crystal & space group & functional & result \\
\hline
SnCs$_{2}$O$_{2}$ & P2$_{1}$/m & vdW-DF-cx & unit cell volume (10 atoms) 278.3 Å³; volume per atom 27.83 Å³ \\
Pb2SSe & R-3m & PET-OMat-S (machine-learned potential) & unit-cell volume (hexagonal axes) 342.2 Å³; number of atoms in the cell 12 \\
2H-gold & - & PBEsol & cell volume V 33.99 Å³; number of atoms in the cell 2 \\
Mo$_{6}$Ta$_{2}$Zr & P$\bar{3}$1m & r2SCAN & unit cell volume (Z = 1) 149.8 Å³ \\